amorphous Si70Ca30 oxide; r2SCAN+rVV10 (remark: a learned potential made the glass; this method failed its lab check; its conductivities tend to be low); κ_AF(100 K) 0.427 W/m·K; κ_AF(150 K) 0.577 W/m·K; κ_AF(200 K) 0.677 W/m·K; κ_AF(250 K) 0.748 W/m·K; κ_AF(400 K) 0.871 W/m·K; κ_AF(500 K) 0.915 W/m·K
amorphous Ge25As14Se55Te6; r2SCAN+rVV10 (remark: a learned potential made the glass; this method failed its lab check; its conductivities tend to be low); κ_AF(600 K) 0.153 W/m·K
Ta-Si-Hf-O glass (cation ratio Ta:Si:Hf = 64:23:13); r2SCAN+rVV10 (remark: a learned potential made the glass; this method failed its lab check; its conductivities tend to be low); κ_AF(600 K) 0.741 W/m·K
Hf30.4Mg7.8Al2.9O30.6N28.3 glass; r2SCAN+rVV10 (remark: a learned potential made the glass; this method failed its lab check; its conductivities tend to be low); κ_AF(600 K) 0.915 W/m·K
amorphous C45H45B10 at 2.194 g/cm³; r2SCAN+rVV10 (remark: a learned potential made the glass; the glass is under strong stress; this method failed its lab check; its conductivities tend to be low); κ_AF(100 K) 0.410 W/m·K; κ_AF(150 K) 0.701 W/m·K; κ_AF(200 K) 0.957 W/m·K; κ_AF(250 K) 1.17 W/m·K; κ_AF(400 K) 1.63 W/m·K; κ_AF(500 K) 1.82 W/m·K
amorphous C55H33Si12 at 2.372 g/cm³; r2SCAN+rVV10 (remark: a learned potential made the glass; the glass is under strong stress; this method failed its lab check; its conductivities tend to be low); κ_AF(600 K) 1.43 W/m·K
Al25.4Si16.9O28.8N28.8 glass; r2SCAN+rVV10 (remark: a learned potential made the glass; this method failed its lab check; its conductivities tend to be low); κ_AF(100 K) 0.519 W/m·K; κ_AF(150 K) 0.829 W/m·K; κ_AF(200 K) 1.07 W/m·K; κ_AF(250 K) 1.24 W/m·K; κ_AF(400 K) 1.54 W/m·K; κ_AF(500 K) 1.64 W/m·K
amorphous Ge33Te67; r2SCAN+rVV10 (remark: a learned potential made the glass; this method failed its lab check; its conductivities tend to be low); κ_AF(100 K) 0.131 W/m·K; κ_AF(150 K) 0.136 W/m·K; κ_AF(200 K) 0.138 W/m·K; κ_AF(250 K) 0.139 W/m·K; κ_AF(400 K) 0.140 W/m·K; κ_AF(500 K) 0.140 W/m·K
amorphous Al75Si25 oxide; r2SCAN+rVV10 (remark: a learned potential made the glass; this method failed its lab check; its conductivities tend to be low); κ_AF(100 K) 0.521 W/m·K; κ_AF(150 K) 0.816 W/m·K; κ_AF(200 K) 1.04 W/m·K; κ_AF(250 K) 1.21 W/m·K; κ_AF(400 K) 1.49 W/m·K; κ_AF(500 K) 1.58 W/m·K
In-Ge-Sn-W-O glass (cation ratio In:Ge:Sn:W = 55:21:14:10); r2SCAN+rVV10 (remark: a learned potential made the glass; this method failed its lab check; its conductivities tend to be low); κ_AF(100 K) 0.379 W/m·K; κ_AF(150 K) 0.489 W/m·K; κ_AF(200 K) 0.562 W/m·K; κ_AF(250 K) 0.614 W/m·K; κ_AF(400 K) 0.696 W/m·K; κ_AF(500 K) 0.721 W/m·K
an amorphous solid of 34.0% Si, 66.0% Te by atoms; r2SCAN+rVV10 (remark: a learned potential made the glass; this method failed its lab check; its conductivities tend to be low); κ_AF(600 K) 0.122 W/m·K
Al-Hf-Si-Zr-O glass (cation ratio Al:Hf:Si:Zr = 61:18:14:7); r2SCAN+rVV10 (remark: a learned potential made the glass; this method failed its lab check; its conductivities tend to be low); κ_AF(100 K) 0.415 W/m·K; κ_AF(150 K) 0.641 W/m·K; κ_AF(200 K) 0.820 W/m·K; κ_AF(250 K) 0.954 W/m·K; κ_AF(400 K) 1.18 W/m·K; κ_AF(500 K) 1.26 W/m·K
Zn-Sn-Ga-O glass (cation ratio Zn:Sn:Ga = 58:30:12); r2SCAN+rVV10 (remark: a learned potential made the glass; this method failed its lab check; its conductivities tend to be low); κ_AF(600 K) 0.895 W/m·K
Hf-La-Ta-O glass (cation ratio Hf:La:Ta = 58:23:19); r2SCAN+rVV10 (remark: a learned potential made the glass; this method failed its lab check; its conductivities tend to be low); κ_AF(100 K) 0.392 W/m·K; κ_AF(150 K) 0.532 W/m·K; κ_AF(200 K) 0.638 W/m·K; κ_AF(250 K) 0.714 W/m·K; κ_AF(400 K) 0.837 W/m·K; κ_AF(500 K) 0.875 W/m·K
Al36Hf7.4O32.3N24.3 glass; r2SCAN+rVV10 (remark: a learned potential made the glass; this method failed its lab check; its conductivities tend to be low); κ_AF(100 K) 0.402 W/m·K; κ_AF(150 K) 0.648 W/m·K; κ_AF(200 K) 0.843 W/m·K; κ_AF(250 K) 0.990 W/m·K; κ_AF(400 K) 1.24 W/m·K; κ_AF(500 K) 1.32 W/m·K
Mg-doped SiO2 glass (20 cation % Mg); r2SCAN+rVV10 (remark: a learned potential made the glass; this method failed its lab check; its conductivities tend to be low); κ_AF(100 K) 0.464 W/m·K; κ_AF(150 K) 0.652 W/m·K; κ_AF(200 K) 0.781 W/m·K; κ_AF(250 K) 0.874 W/m·K; κ_AF(400 K) 1.04 W/m·K; κ_AF(500 K) 1.09 W/m·K
Zn-Ga-Sn-O glass (cation ratio Zn:Ga:Sn = 69:19:12); r2SCAN+rVV10 (remark: a learned potential made the glass; this method failed its lab check; its conductivities tend to be low); κ_AF(100 K) 0.468 W/m·K; κ_AF(150 K) 0.602 W/m·K; κ_AF(200 K) 0.690 W/m·K; κ_AF(250 K) 0.750 W/m·K; κ_AF(400 K) 0.840 W/m·K; κ_AF(500 K) 0.867 W/m·K
germanium-tellurium glass (44 at.% Ge and 56 at.% Te); r2SCAN+rVV10 (remark: a learned potential made the glass; this method failed its lab check; its conductivities tend to be low); κ_AF(600 K) 0.156 W/m·K
Hf-Si-Mg-Ti-O glass (cation ratio Hf:Si:Mg:Ti = 45:28:18:9); r2SCAN+rVV10 (remark: a learned potential made the glass; this method failed its lab check; its conductivities tend to be low); κ_AF(600 K) 0.914 W/m·K
Si-Y-Al-O glass (cation ratio Si:Y:Al = 48:36:16); r2SCAN+rVV10 (remark: a learned potential made the glass; this method failed its lab check; its conductivities tend to be low); κ_AF(600 K) 0.944 W/m·K
amorphous Hf65Ti19La16 oxide; r2SCAN+rVV10 (remark: a learned potential made the glass; this method failed its lab check; its conductivities tend to be low); κ_AF(100 K) 0.388 W/m·K; κ_AF(150 K) 0.540 W/m·K; κ_AF(200 K) 0.657 W/m·K; κ_AF(250 K) 0.742 W/m·K; κ_AF(400 K) 0.880 W/m·K; κ_AF(500 K) 0.923 W/m·K
Zn-Ge-In-Sn-O glass (cation ratio Zn:Ge:In:Sn = 58:22:14:6); r2SCAN+rVV10 (remark: a learned potential made the glass; this method failed its lab check; its conductivities tend to be low); κ_AF(600 K) 0.798 W/m·K
Si-Al-B-O glass (cation ratio Si:Al:B = 58:32:10); r2SCAN+rVV10 (remark: a learned potential made the glass; this method failed its lab check; its conductivities tend to be low); κ_AF(600 K) 1.13 W/m·K
Zn-Hf-Si-O glass (cation ratio Zn:Hf:Si = 69:26:5); r2SCAN+rVV10 (remark: a learned potential made the glass; this method failed its lab check; its conductivities tend to be low); κ_AF(600 K) 0.829 W/m·K